Computed values

## Ga₄ZnLa₅ (P4/mmm)
r2SCAN meta-GGA results
ρλ along the worst axis: 28.2 ×10⁻¹⁶ Ω m²

## SnMg (Amm2)
r2SCAN meta-GGA results
ρλ along the worst axis: 11.8 ×10⁻¹⁶ Ω m²